SmMnB4 [Cmmm] was studied in r2SCAN, where its unit cell volume equals 244.6 Å³, its number of formula units Z equals 4 and its volume per atom equals 10.19 Å³. CsThRu4Si2P2 [P4/mmm] was studied in r2SCAN+rVV10, where its unit cell volume equals 200.3 Å³ and its number of formula units Z equals 1. Within HISS+SOC, InAlBi2 [P-4m2] is found to have a unit cell volume of 277.3 Å³, a number of formula units Z of 2 and a volume per atom of 34.66 Å³. lithium strontium orthosilicate [I-42m] was studied in r2SCAN, where its unit cell volume equals 177.8 Å³ and its number of atoms in the cell equals 16. K3NaPb4O6 [R3] was studied in r2SCAN, where its unit cell volume (hexagonal axes) equals 861.4 Å³ and its number of formula units Z equals 3. Ni13Ga3Ge6 [P3121] was studied in r2SCAN, where its unit cell volume (Z = 3) equals 790.7 Å³. NbInSn [P6222] was studied in r2SCAN, where its unit cell volume (18 atoms) equals 416.9 Å³. RbScZnBr6 [P312] was studied in HSE06, where its unit cell volume (Z = 1) equals 317.5 Å³. Within PET-OMat-S (machine-learned potential), YRu4Si6 [I-42m] is found to have a unit cell volume of 358.6 Å³ and a number of atoms in the cell of 22. Within PBE+D3(BJ), Au2GaAl3 [Pmmm] is found to have a unit cell volume of 111.7 Å³ and a number of formula units Z of 1. Within r2SCAN+rVV10, bismuth manganite [Pm-3m] is found to have a unit cell volume of 57.50 Å³ and a number of formula units Z of 1. Within PET-OMat-S (machine-learned potential), In3GaTe4 [P-1] is found to have a unit cell volume of 241.4 Å³ and a number of formula units Z of 1. Within PBEsol, La2AgCuSi2 [P-6m2] is found to have a unit cell volume (Z = 1) of 130.7 Å³. MnFe2Pt [Pmm2] was studied in PBE, where its unit cell volume (8 atoms) equals 107.4 Å³. Within r2SCAN+D3(BJ), hafnium pentatelluride [Cmcm] is found to have a unit cell volume (24 atoms) of 802.4 Å³. Fe3Ni3B2 [P21] was studied in r2SCAN+rVV10, where its unit cell volume (Z = 2) equals 152.5 Å³ and its volume per atom equals 9.530 Å³. MgCdHfS4 [Imma] was studied in r2SCAN+rVV10, where its unit cell volume (28 atoms) equals 612.4 Å³. zirconium tritelluride [P4/nmm] was studied in r2SCAN, where its unit cell volume (Z = 2) equals 237.0 Å³ and its volume per atom equals 29.63 Å³. Within r2SCAN, AgTeO3 [P21/m] is found to have a unit cell volume of 276.6 Å³ and a number of formula units Z of 4. Within LDA, B2NP [P3m1] is found to have a unit cell volume of 34.04 Å³ and a number of atoms in the cell of 4. Lu5Si3 [P63/mcm] was studied in vdW-DF-cx, where its unit cell volume (16 atoms) equals 348.6 Å³. AgPt7 [Fm-3m] was studied in PET-OMat-S (machine-learned potential), where its unit cell volume (32 atoms) equals 503.7 Å³. In6GaSb7 [R3] was studied in HISS, where its unit cell volume (hexagonal axes) equals 1404 Å³ and its number of formula units Z equals 3. VRu2Ga [Fm-3m] was studied in TM, where its unit cell volume equals 213.3 Å³ and its number of formula units Z equals 4. MgAg3In3 [R3m] was studied in r2SCAN, where its unit cell volume (hexagonal axes) equals 444.6 Å³ and its number of formula units Z equals 3. Rb2MnBr6 [Fm-3m] was studied in r2SCAN+U, where its unit cell volume (36 atoms) equals 1148 Å³. Within PBEsol, ordered CoSe0.75S1.25 [R3] is found to have a unit cell volume (hexagonal axes, 36 atoms) of 503.1 Å³. AgSi [P21/m] was studied in PBEsol, where its unit cell volume equals 66.98 Å³ and its number of atoms in the cell equals 4. Within HISS+SOC, LiTaSe3 [R3c] is found to have a unit cell volume (hexagonal axes, Z = 6) of 653.9 Å³ and a volume per atom of 21.80 Å³. Within PBEsol, VRh6In [P4/mmm] is found to have a unit cell volume (8 atoms) of 112.4 Å³ and a volume per atom of 14.05 Å³. Within SevenNet-0 (machine-learned potential), ferric oxide [R-3c] is found to have a unit cell volume (hexagonal axes) of 320.1 Å³ and a number of atoms in the cell of 30. Mg2SiGeAs4 [I-4] was studied in MACE-MPA-0 (machine-learned potential), where its unit cell volume equals 396.4 Å³ and its number of formula units Z equals 2.